crystal & space group & theory & result \\
\hline
InSb & P4/nmm & r²SCAN+rVV10 & volume of the conventional unit cell (4 atoms) 115.7 Å³; volume per atom 28.93 Å³ \\
BiMgK & P4/nmm & AM05 & volume of the conventional unit cell (Z = 2) 202.1 Å³ \\
OsCaO$_2$S & P4/mmm & DFT (PBE) & volume of the conventional unit cell 78.42 Å³; number of formula units Z 1 \\
SrSb$_2$ & P2$_1$/m & r2SCAN meta-GGA & volume of the conventional unit cell 196.0 Å³; number of formula units Z 2 \\